First-principles data

We ran r2SCAN on RuMg2Y3 (space group #65) and found that its interband ε2 averaged over 800–2500 nm is 32.